{"formula": "BaAg2SnSeS3", "sg": "P1, triclinic", "case": "nitrogen atom occupying a sulfur lattice site (N_{S}), 1a site, fractional coordinates 0.17, 0.06, 0.51, growth limit where the defect forms most readily", "xc": "r2SCAN+rVV10 with HSE06 band edges", "formation energy E_f of the defect with charge 0 for a Fermi level at the top of the valence band [eV]": 3.59, "formation energy E_f of the defect with charge -1 for a Fermi level at the top of the valence band [eV]": 3.64}
{"formula": "Hf4PdZn3", "sg": "P4/mmm, tetragonal", "xc": "r²SCAN", "bare Drude plasma energy [eV]": 3.00, "minimum unscreened plasma energy over polarizations [eV]": 2.16, "energy of the lowest-lying plasmon [eV]": 15.71, "−ε1/ε2 at 633 nm": 0.09, "absorptance averaged over the solar spectrum in the opaque limit [%]": 43, "luminous transmittance of a 10 nm thick film [%]": 22}
{"formula": "wurtzite copper(I) iodide", "case": "holes", "xc": "HSE06 with spin–orbit coupling", "thermoelectric power (TEP) at 300 K with doping of 1e+18 per cubic centimetre [uV/K]": 459, "thermoelectric power (TEP) at 300 K with doping of 1e+19 per cubic centimetre [uV/K]": 271, "thermoelectric power (TEP) at 300 K with doping of 1e+20 per cubic centimetre [uV/K]": 127, "thermoelectric power (TEP) at 300 K with doping of 1e+21 per cubic centimetre [uV/K]": 35}
{"formula": "VNi2Ga–CdS(0001) interface", "xc": "r²SCAN", "interfacial energy per unit area (γ_int) [J/m2]": 0.44}
{"formula": "orthorhombic dicalcium germanide", "case": "lithium atom occupying a calcium lattice site (Li_{Ca}), Wyckoff position 4c at (0.15, 0.25, 0.58), growth conditions giving the defect its lowest formation energy", "xc": "r2SCAN with HSE06 band edges", "formation energy (EF = Eg/2) [eV]": 0.09}
{"formula": "Mg14ZnVO16", "sg": "P4/mmm, tetragonal", "xc": "r2SCAN+U", "zz component of the Zn electric-field-gradient tensor in its principal axis system [×10²¹ V/m²]": -0.144, "quadrupole asymmetry parameter for zinc": 0.00, "absolute value of the nuclear quadrupole coupling constant of zinc [MHz]": 0.426, "max. NQR freq. (Zn) [MHz]": 0.128, "zz component of the V electric-field-gradient tensor in its principal axis system [×10²¹ V/m²]": -0.88, "quadrupole asymmetry parameter for vanadium": 0.00}
{"formula": "C12H11BrO2", "sg": "P21", "xc": "r2SCAN+rVV10", "mean C Bader volume [Å3]": 9.8, "mean H Bader volume [Å3]": 6.3, "mean O Bader volume [Å3]": 16.9, "mean Br Bader volume [Å3]": 35.2}
{"formula": "La4CoAg", "sg": "C2/c, monoclinic", "xc": "r²SCAN", "Curie point temperature [K]": 156, "mean-field critical temperature [K]": 250, "Weiss temperature θW [K]": 250, "spin wave (SW) bandwidth WSW [meV]": 275}
{"formula": "Ag3HS2", "sg": "R-3m, rhombohedral", "xc": "r²SCAN", "me* (DOS) [m_0]": 0.40, "Nc at 300 K [per cm³]": 6.3e+18, "E_CB2 − E_CB1 [eV]": 0.76, "effective mass of holes [m_0]": 0.73, "density of states effective mass of holes [m_0]": 4.1, "Nv at 300 K [per cm³]": 2.1e+20}
{"formula": "InGa2Al3Sb6", "sg": "P3m1, trigonal", "case": "2 GPa", "xc": "HSE06", "calculated direct band gap [eV]": 0.908}
{"formula": "rubidium tungstate (Rb2WO4)", "sg": "C2/m, monoclinic", "case": "(100) face, Rb-terminated, with O beneath, from the bulk band edges", "xc": "r²SCAN", "conduction band minimum below the vacuum level [eV]": -0.27}
{"formula": "MgCd2ZnSe4", "sg": "I-4, tetragonal", "case": "aluminum atom occupying a magnesium lattice site (Al_{Mg})", "xc": "DD-RSH-CAM", "(+1/0) CTL above the VBM [eV]": 2.82, "(+1/0) CTL below the CBM [eV]": 0.03}